First-principles data

Within Boltzmann equation in PBEsol, Tl4Al3Ge3O12Cl (P-43n) (temperature: 300) is found to have an average lattice thermal conductivity at 300 K from the Boltzmann transport equation (PBEsol) of 0.87 W m⁻¹ K⁻¹, a lowest directional κ$_{L}$ at 300 K from the PBEsol phonon Boltzmann transport equation of 0.87 W m⁻¹ K⁻¹, a lattice thermal conductivity anisotropy κ$_{max}$/κ$_{min}$ at 300 K (PBEsol, BTE) of 1.00, an average fractional linewidth Γ/ω at T = 300 K from the phonon BTE with PBEsol force constants of 5.7 % and a coherence fraction κ$_{C}$/κ$_{L}$ at 300 K (PBEsol, BTE) of 46 %. Within Boltzmann equation in PBEsol, CaCl2-type PtO$_{2}$ (temperature: 300) is found to have an average lattice thermal conductivity at 300 K from the Boltzmann transport equation (PBEsol) of 139.9 W m⁻¹ K⁻¹, a lowest directional κ$_{L}$ at 300 K from the PBEsol phonon Boltzmann transport equation of 99.97 W m⁻¹ K⁻¹, a lattice thermal conductivity anisotropy κ$_{max}$/κ$_{min}$ at 300 K (PBEsol, BTE) of 2.13, an average fractional linewidth Γ/ω at T = 300 K from the phonon BTE with PBEsol force constants of 0.2 % and a coherence fraction κ$_{C}$/κ$_{L}$ at 300 K (PBEsol, BTE) of 0.0 %. RhBO3 (R-3c) (temperature: 300, grain: 20) was studied in Boltzmann equation in PBEsol, where its average lattice thermal conductivity at 300 K from the Boltzmann transport equation (PBEsol) equals 60.77 W m⁻¹ K⁻¹, its lowest directional κ$_{L}$ at 300 K from the PBEsol phonon Boltzmann transport equation equals 55.25 W m⁻¹ K⁻¹, its lattice thermal conductivity anisotropy κ$_{max}$/κ$_{min}$ at 300 K (PBEsol, BTE) equals 1.15, its average fractional linewidth Γ/ω at T = 300 K from the phonon BTE with PBEsol force constants equals 0.5 %, its coherence fraction κ$_{C}$/κ$_{L}$ at 300 K (PBEsol, BTE) equals 1 % and its mean phonon thermal conductivity κ$_{ph}$ at 300 K and 20 nm grain size from the Boltzmann transport equation with PBEsol force constants equals 11.53 W m⁻¹ K⁻¹.